Computed values

compound & symmetry & case & method & remark & highest phonon wavenumber at q = 0 (without LO–TO splitting) [cm⁻¹] \\
\hline
AlB2-type ZrB2 & P6/mmm & +4.5% shear strain between [0001] and [1-100] & PET-MAD-S 1.6 (machine-learned potential) & without LO-TO splitting & 702 \\
Sn$_4$PbSiN$_2$ & #10 & - & HSE & without LO-TO splitting & 446 \\
Tl$_2$SeI$_4$ & #139 & - & GGA-PBEsol & without LO-TO splitting & 151 \\
In$_2$Ga$_2$NSb$_3$ & #156 & - & PET-OMat-S (machine-learned potential) & without LO-TO splitting & 497 \\